Compound; Functional; Remark; Result
orthorhombic Zn2SnO4(100) [spinel (110)]/TiO2(110) (P4_2/mnm) stack, lattice match 2; r²SCAN+rVV10 with HSE06 band edges; -; "barrier height for holes going from Zn2SnO4 to TiO2 -0.196 eV; barrier height for electrons going from TiO2 to Zn2SnO4 -0.755 eV"
hexagonal WSe2(0001)/cubic SrF2(110) stack; r²SCAN+rVV10 with HSE06 band edges; -; "barrier height for holes going from WSe2 to SrF2 3.70 eV; barrier height for electrons going from SrF2 to WSe2 -3.96 eV"
tetragonal CuAlSe2(110)/tetragonal ZnSiAs2(110) stack; HSE; not checked against measurements; "barrier height for holes going from CuAlSe2 to ZnSiAs2 -0.55 eV; barrier height for electrons going from ZnSiAs2 to CuAlSe2 0.07 eV"
cubic AlAs(110)/tetragonal AlInAs2(112) [zincblende (110)] stack; HSE; not checked against measurements; "barrier height for holes going from AlAs to AlInAs2 -0.48 eV; barrier height for electrons going from AlInAs2 to AlAs 0.08 eV"
bixbyite Ho2O3(110)/zinc-blende BN(110) stack; r²SCAN+rVV10 with HSE06 band edges; 4f levels left out; "barrier height for holes going from Ho2O3 to BN -1.17 eV; barrier height for electrons going from BN to Ho2O3 -1.42 eV"
Fm-3m AgBr(100) on P-3m1 BaMg2Bi2(0001); r²SCAN+rVV10 with HSE06 band edges; -; "barrier height for holes going from AgBr to BaMg2Bi2 -1.52 eV; barrier height for electrons going from BaMg2Bi2 to AgBr -0.146 eV"
defect chalcopyrite ZnIn2Te4(100)/cubic InP(110) stack; r²SCAN+rVV10 with HSE06 band edges; -; "barrier height for holes going from ZnIn2Te4 to InP 0.143 eV; barrier height for electrons going from InP to ZnIn2Te4 0.207 eV"
cubic SrS(100)/orthorhombic CsS(011) stack; r²SCAN+rVV10 with HSE06 band edges; -; "barrier height for holes going from SrS to CsS -1.07 eV; barrier height for electrons going from CsS to SrS -0.360 eV"
tetragonal GeO2(100)/orthorhombic Y3GaO6(110) stack; r²SCAN+rVV10 with HSE06 band edges; -; "barrier height for holes going from GeO2 to Y3GaO6 -0.72 eV; barrier height for electrons going from Y3GaO6 to GeO2 -2.40 eV"
tetragonal AlGaAs2(112) [zincblende (110)]/tetragonal InGaAs2(100) [zincblende (110)] stack, lattice match 4; r²SCAN+rVV10 with HSE06 band edges; not checked against measurements; "barrier height for holes going from AlGaAs2 to InGaAs2 -0.47 eV; barrier height for electrons going from InGaAs2 to AlGaAs2 0.72 eV"
t-ZrO2(101)/β-SiB3(110) stack; r²SCAN+rVV10 with HSE06 band edges; -; "barrier height for holes going from ZrO2 to SiB3 -3.32 eV; barrier height for electrons going from SiB3 to ZrO2 0.18 eV"
orthorhombic ScAlO3(100)/cubic CdS(110) stack; r²SCAN+rVV10 with HSE06 band edges; -; "barrier height for holes going from ScAlO3 to CdS -1.90 eV; barrier height for electrons going from CdS to ScAlO3 2.53 eV"